DFT results

epsilon-Fe₂O₃ by r2SCAN+U → isochoric molar heat capacity at 50 K 10.0 J/(mol K), isochoric molar heat capacity at 100 K 35.0 J/(mol K), isochoric molar heat capacity at 200 K 74.5 J/(mol K), isochoric molar heat capacity at 298 K 95.0 J/(mol K), isochoric molar heat capacity at 600 K 115.5 J/(mol K), isochoric molar heat capacity at 1000 K 121.5 J/(mol K) [measured: Fe2O3 (haematite, R-3c): heat capacity 103.85 J/(mol K) (298 K)]
K₅ScO₄ in #59 by r2SCAN → isochoric molar heat capacity at 50 K 60 J/(mol K), isochoric molar heat capacity at 100 K 132 J/(mol K), isochoric molar heat capacity at 200 K 197 J/(mol K), isochoric molar heat capacity at 298 K 221 J/(mol K), isochoric molar heat capacity at 600 K 241 J/(mol K), isochoric molar heat capacity at 1000 K 246 J/(mol K)
Pr3Tl5 in Cmcm by r2SCAN (remark: 4f levels left out) → energy above the hull (EAH) 0.0 meV per atom, density of states at the Fermi level 0.54 per eV per atom, bare Sommerfeld coefficient 10.16 mJ/(mol K²), mass density 10.33 g/cm^3, heat of formation with spin-orbit effects included -0.550 eV/atom
Ca₃N₂ in #194 by PBEsol → lowest zone-center optical phonon frequency (negative if imaginary) 83.63 cm⁻¹, average linear CTE at 300 K 7.969 10⁻⁶/K, α⊥c(300 K) 6.640 10⁻⁶/K, c-axis coefficient of thermal expansion (CTE) at 300 K 10.63 10⁻⁶/K, thermodynamic Grüneisen parameter γth at 300 K 0.888, Cp(300 K) 108.25 J/(mol K) [measured: Ca3N2 (Ia-3): heat capacity 110.88 J/(mol K) (298.15 K)]
NiAg2In in I4/mmm by PBEsol+DMFT → electronic specific-heat coefficient γ 5.904 mJ/(mol K²)
Ti4Co5Al in P4/mmm by PBEsol+DMFT → electronic specific-heat coefficient γ 41.99 mJ/(mol K²)
MgMnO(PO₄) in #9 by r2SCAN+U → vibrational entropy S_vib at T = 50 K 5.6 J/(mol K), vibrational entropy S_vib at T = 100 K 26.4 J/(mol K), vibrational entropy S_vib at T = 200 K 78.4 J/(mol K), vibrational entropy S_vib at T = 298 K 125.6 J/(mol K), vibrational entropy S_vib at T = 600 K 235.2 J/(mol K), vibrational entropy S_vib at T = 1000 K 328.8 J/(mol K)
La₂Cu₂Zn in #15 by r2SCAN → energy above the hull (EAH) 43 meV per atom, E_coh 3.63 eV/atom, density of states at the Fermi level 0.83 per eV per atom, bare Sommerfeld coefficient 9.80 mJ/(mol K²), mass density 7.10 g/cm^3
WPd₄Ag in #47 by r2SCAN → energy above the hull (EAH) 33 meV per atom, E_coh 4.60 eV/atom, density of states at the Fermi level 0.50 per eV per atom, bare Sommerfeld coefficient 7.02 mJ/(mol K²), mass density 13.02 g/cm^3, heat of formation with spin-orbit effects included -0.050 eV/atom
TiRhCuSn in #216 by PBEsol+DMFT → electronic specific-heat coefficient γ 2.976 mJ/(mol K²)
Sr₃Rh₂O₆ in #167 by r2SCAN → vibrational entropy S_vib at T = 50 K 15 J/(mol K), vibrational entropy S_vib at T = 100 K 65 J/(mol K), vibrational entropy S_vib at T = 200 K 166 J/(mol K), vibrational entropy S_vib at T = 298 K 250 J/(mol K), vibrational entropy S_vib at T = 600 K 422 J/(mol K), vibrational entropy S_vib at T = 1000 K 558 J/(mol K)
PtRhTe₆ in #148 by r2SCAN+rVV10 → energy above the hull (EAH) 87 meV per atom, E_coh 3.64 eV/atom, density of states at the Fermi level 0.42 per eV per atom, bare Sommerfeld coefficient 7.84 mJ/(mol K²), mass density 8.78 g/cm^3, heat of formation with spin-orbit effects included -0.259 eV/atom